DFT results

## SrTc2F11 (space group I4/mcm)
r2SCAN meta-GGA results
magnetic moment per atom: 0.00 Bohr magnetons per atom

## V<sub>4</sub>CoRu<sub>5</sub> (space group P4/mmm, #123)
r2SCAN meta-GGA results
magnetic moment per atom: 0.10 Bohr magnetons per atom

## K<sub>3</sub>Ni<sub>2</sub>F<sub>7</sub> (space group I4/mmm, #139)
r2SCAN+U results
magnetic moment per atom: 0.00 Bohr magnetons per atom

## Pt<sub>2</sub>CoGe (space group Fmmm, #69)
r2SCAN meta-GGA results
magnetic moment per atom: 0.00 Bohr magnetons per atom

## Sr<sub>4</sub>Ti<sub>4</sub>O<sub>11</sub> (space group Amm2, #38)
r2SCAN meta-GGA results
magnetic moment per atom: 0.10 Bohr magnetons per atom

## CsZr<sub>11</sub>Al<sub>3</sub>Sb<sub>2</sub> (space group P4/mmm, #123)
r2SCAN meta-GGA results
magnetic moment per atom: 0.00 Bohr magnetons per atom

## TiMn<sub>4</sub>Ga (space group C2/m, #12)
r2SCAN meta-GGA results
magnetic moment per atom: 0.00 Bohr magnetons per atom

## PbZnO<sub>2</sub> (space group P3<sub>1</sub>21, #152)
r2SCAN meta-GGA results
magnetic moment per atom: 0.00 Bohr magnetons per atom

## Na5RuO5 (space group C2/m)
r2SCAN meta-GGA results
magnetic moment per atom: 0.00 Bohr magnetons per atom

## FeH<sub>2</sub>P<sub>3</sub>O<sub>10</sub> (space group P2<sub>1</sub>/c, #14)
r2SCAN+U results
magnetic moment per atom: 0.00 Bohr magnetons per atom

## Mn4GeS8 (space group F222)
r2SCAN meta-GGA results
magnetic moment per atom: 0.00 Bohr magnetons per atom

## Ca<sub>5</sub>Bi<sub>6</sub>NiO<sub>12</sub>Cl<sub>6</sub> (space group Amm2, #38)
r2SCAN meta-GGA results
magnetic moment per atom: 0.00 Bohr magnetons per atom